Computed values

Formula  Space group  Theory  Result
Al4MnCu  P4/mmm  PBEsol+DMFT  electronic specific heat coefficient C_el/T 4.278 mJ/(mol K²)
AuSn in which Co and In respectively replace 1 of 10 Au and 5 of 10 Sn atoms  -  DFT (r2SCAN)  relative formation volume 0.210 %; Δ_fH -0.214 eV/atom; energy above competing phases 0.0051 eV/atom
SrZr4N5  C2/m, monoclinic  a learned potential, quasi-harmonic to first order, at constant pressure, without any electrons' part, on a structure that the potential relaxed and DFT didn't  heat capacity at constant pressure at 300 K by a learned potential 202 J/(mol K)
NaBa4Ru3O12  P63mc, hexagonal  DFT (r2SCAN)  Cv (T = 50 K) 94 J/(mol K); Cv (T = 100 K) 204 J/(mol K); Cv (T = 200 K) 338 J/(mol K); Cv (T = 298 K) 404 J/(mol K); Cv (T = 600 K) 470 J/(mol K); Cv (T = 1000 K) 488 J/(mol K)